DFT results

- SrAl₃CmO₇ in #35: DFT-r2SCAN number of electrons in occupied 3p states per Al atom 0.7, band center ε_3p − E_VBM of occupied Al states -3.48 eV, Cm 6d electron count per atom (filled states) 1.1, occupied Cm 6d band center relative to the VBM -2.78 eV, Cm 5f electron count per atom (filled states) 7.1, occupied Cm 5f band center relative to the VBM -0.66 eV
- K₃Zr(SO₄)F₅·H₂O in #14, (011) face, terminated by H over K₂F₂ (out of K₂O₂F₃), F (out of FH), O, a half layer of Zr₂H₂, F, K, H (out of FH), O₂F (out of K₂O₂F₃), FH and O, from the bulk band edges: DFT-HSE06 conduction band minimum below the vacuum level -0.2 eV
- Np₃Se₅ in #62: r²SCAN shifted to the HSE06 gap calculated onset–gap separation (E_onset − E_gap) 0.07 eV, absorption threshold for vertical transitions at α = 10 μm⁻¹ 1.54 eV, direct absorption coefficient at 589 nm 19 per μm, ideal solar cell efficiency η (thickness L = 0.5 μm, direct absorption) 30.1 %
- K₂CaCdBi₂ in #115: DFT-PBEsol B0 21 GPa
- TlCrF₃ in #127: DFT-HSE06 calculated smallest direct gap 2.55 eV, calculated Eg^SOC 2.25 eV
- Mg₂SnSiAs₄ in #82, T = 300 K: r²SCAN+rVV10 third- to second-order force ratio F3/F2 in percent at classical thermal displacements 18, percentage contribution of four-phonon processes to the scattering of heat-carrying phonons 10, off-diagonal contribution to lattice thermal conductivity in percent 0.00
- LiCaPO₄ (lithium calcium phosphate) in #63: DFT-r2SCAN calculated smallest direct gap 5.86 eV
- WRh2 in I4/mmm: HSE12s C13 196.8 GPa, C33 495.6 GPa, C44 170.4 GPa, Hill-averaged Poisson ratio 0.289, isotropic aggregate VP 5.722 km/s, polycrystalline transverse sound velocity 3.116 km/s
- ScMn₃Si in #11: DFT-r2SCAN largest atomic magnetic moment 3.85 μ_B, magnetic polarization J 0.00 T, modulus of the electron spin polarization P(EF) 0.00 %, E(lowest non-FM order) − E(FM) -192 meV per magnetic atom
- MgGeSe₂ in #164: DFT-r2SCAN electron band mass 0.19 mₑ
- YScZn₂Sn₂ in #194: DFT-r2SCAN ħΩ_p 2.3 eV, ⟨v_F²⟩^(1/2) 0.53 ×10⁶ m/s, electron–phonon coupling-weighted log-average phonon energy ħω_log 15 meV, Allen–Dynes root-mean-square phonon frequency ω2 18 meV, product λ⟨ω²⟩ of electron-phonon coupling strength and mean-square phonon energy 39 meV², phonon energy ħω where cumulative λ(ω) reaches λ/2 17 meV
- LaPt₂Zn in #59: DFT-r2SCAN EFG tensor eigenvalue Vzz for La -8.68 ×10²¹ V/m², La quadrupolar asymmetry parameter ηQ 0.68, size of the La NMR quadrupolar coupling CQ 43.2 MHz, highest nuclear quadrupole resonance frequency of lanthanum 8.81 MHz, EFG tensor eigenvalue Vzz for Zn 5.91 ×10²¹ V/m², Zn quadrupolar asymmetry parameter ηQ 0.39